melt-quenched amorphous Ge13In19Sb19Se49
functional: r2SCAN+rVV10
remark: a learned potential made the glass
vibrational contribution to the entropy at 300 K: 5.23 k_B per atom
energy of zero-point motion: 22.8 meV/atom